[PBEsol+DMFT] rhombohedral Zr2VFe3 in R-3m: Sommerfeld constant = 51.138 mJ/(mol K²)
[PBEsol+DMFT] orthorhombic Ag2NiAu in Cmmm: Sommerfeld constant = 9.676 mJ/(mol K²)
[r2SCAN] Ca4Au3Ga in Pmm2: energy above hull (E_hull) = 25 meV per atom, cohesion energy = 3.43 eV/atom, N(EF) = 0.64 per eV per atom, unrenormalized Sommerfeld coefficient γ0 = 12.00 mJ/(mol K²), volumetric mass density = 6.72 g cm⁻³, ΔHf (incl. SOC) = -0.758 eV/atom
[r2SCAN] tetragonal Ca2MgPt4Ge3 in P-4m2: energy above hull (E_hull) = 23 meV per atom, cohesion energy = 4.90 eV/atom, N(EF) = 0.56 per eV per atom, unrenormalized Sommerfeld coefficient γ0 = 13.2 mJ/(mol K²), volumetric mass density = 9.70 g cm⁻³, ΔHf (incl. SOC) = -0.855 eV/atom
[r2SCAN] monoclinic Mg2ZrNb3N6 in C2/m: energy above hull (E_hull) = 94 meV per atom, cohesion energy = 6.15 eV/atom, N(EF) = 0.29 per eV per atom, unrenormalized Sommerfeld coefficient γ0 = 8.3 mJ/(mol K²), volumetric mass density = 6.48 g cm⁻³
[r2SCAN] orthorhombic BaNiNpS3 in Cmcm: vibrational entropy S_vib at T = 50 K = 25.2 J/(mol K), vibrational entropy S_vib at T = 100 K = 72.6 J/(mol K), vibrational entropy S_vib at T = 200 K = 150.6 J/(mol K), vibrational entropy S_vib at T = 298 K = 204.6 J/(mol K), vibrational entropy S_vib at T = 600 K = 305.4 J/(mol K), vibrational entropy S_vib at T = 1000 K = 381.0 J/(mol K)
[PBEsol+DMFT] bcc V, +2.25% [111] uniaxial strain: Sommerfeld constant = 5.633 mJ/(mol K²); vs experiment: unstrained V (Im-3m): Sommerfeld coefficient 9.82 mJ/(mol K²)
[r2SCAN] orthorhombic ZrSi2 in Cmcm: Cv(50 K) = 6.9 J/(mol K), Cv(100 K) = 29.4 J/(mol K), Cv(200 K) = 56.1 J/(mol K), Cv(298 K) = 65.4 J/(mol K), Cv(600 K) = 72.3 J/(mol K), Cv(1000 K) = 73.8 J/(mol K); vs experiment: heat capacity 67.8 J/(mol K) (298 K)
[r2SCAN] Sr2Ta2O7 in C2/m: vibrational entropy S_vib at T = 50 K = 28 J/(mol K), vibrational entropy S_vib at T = 100 K = 82 J/(mol K), vibrational entropy S_vib at T = 200 K = 183 J/(mol K), vibrational entropy S_vib at T = 298 K = 262 J/(mol K), vibrational entropy S_vib at T = 600 K = 428 J/(mol K), vibrational entropy S_vib at T = 1000 K = 561 J/(mol K); vs experiment: Sr2Ta2O7 (Cmcm): standard entropy 245.41 J/(mol K) (298.15 K, heat capacity integration)
[r2SCAN] Y2Pd2Al in C2/c: energy above hull (E_hull) = 24 meV per atom, cohesion energy = 4.90 eV/atom, N(EF) = 0.59 per eV per atom, unrenormalized Sommerfeld coefficient γ0 = 6.95 mJ/(mol K²), volumetric mass density = 6.65 g cm⁻³
[r²SCAN+rVV10] monoclinic La4IrAsSe2 in P2/m: energy above hull (E_hull) = 45 meV per atom, cohesion energy = 5.89 eV/atom, N(EF) = 0.77 per eV per atom, unrenormalized Sommerfeld coefficient γ0 = 14.48 mJ/(mol K²), volumetric mass density = 7.15 g cm⁻³, ΔHf (incl. SOC) = -1.763 eV/atom
[r2SCAN] rhombohedral Li4Y3PaSe8 in R-3m: energy above hull (E_hull) = 27 meV per atom, cohesion energy = 4.66 eV/atom, N(EF) = 0.35 per eV per atom, unrenormalized Sommerfeld coefficient γ0 = 13.4 mJ/(mol K²), volumetric mass density = 5.14 g cm⁻³, ΔHf (incl. SOC) = -1.824 eV/atom
[PBEsol+DMFT] Sr2Rh2GeSi in P4mm: Sommerfeld constant = 7.146 mJ/(mol K²)
[r2SCAN] hexagonal ScPd3 in P6_3/mmc: energy above hull (E_hull) = 20 meV per atom, cohesion energy = 4.93 eV/atom, N(EF) = 0.29 per eV per atom, unrenormalized Sommerfeld coefficient γ0 = 2.76 mJ/(mol K²), volumetric mass density = 9.57 g cm⁻³
[PBEsol+DMFT] VIrGa, (10-10) thin film, approximately 12 Å thick, indexed in the unit cell of the ordered structure: Sommerfeld constant = 8.646 mJ/(mol K²)
[PBEsol+DMFT] cubic IrRhHgGa in F-43m: Sommerfeld constant = 3.616 mJ/(mol K²)